DFT results

| formula | space group | case | functional | cell volume per atom [A^3/atom] |
|---|---|---|---|---|
| MgTmCsS3 | Cmcm | - | r2SCAN+rVV10 | 27.2 |
| VPuTlCl6 | P-31c | - | r2SCAN+U | 31.2 |
| InAl4P2Sb3 | Imm2 | +0.75% [001] uniaxial strain | MACE-MPA-0 (machine-learned potential) | 26.8 |
| Hg5FeZr6 | Immm | - | PET-OMat-S (machine-learned potential) | 21.1 |
| Np2KBr6 | C2/m | - | r2SCAN+rVV10 | 37.1 |
| GaZn2Co | Pmmn | - | r²SCAN | 12.8 |
| Pd2Cu7 | P-31m | - | r²SCAN | 12.4 |
| A15 Mo3Sn | Pm-3n | - | r²SCAN | 16.6 |